Computed values

Compound, Space group, Method, Result
YPbGe (yttrium lead germanide), Pm, HSE06, cell volume (Z = 2) 149.0 Å³
CaSiS3, Pm-3m, HSE06, cell volume (5 atoms) 95.90 Å³
CdZnO2 (cadmium zinc oxide), P-4m2, PET-OMAD-S (machine-learned potential), cell volume 110.4 Å³; number of atoms in the cell 8
B1 HfN, -, PBEsol, cell volume (Z = 4) 90.54 Å³